Calculated properties

When orthorhombic lanthanum scandate (100) grown on face-centered cubic aluminum(110) is calculated with r2SCAN+rVV10 (remark: this method missed its lab check), the total (electronic + ionic) out-of-plane dielectric constant of the film is 27.8.

When silica grown on SiGe (Ge fraction 0.25) (001) is calculated with r2SCAN+rVV10 (remark: not checked against measurements), the total (electronic + ionic) out-of-plane dielectric constant of the film is 3.73.

When P63mc AlN(10-10) on Fm-3m TiC(100) is calculated with r2SCAN+rVV10 (remark: this method missed its lab check), the total (electronic + ionic) out-of-plane dielectric constant of the film is 7.90.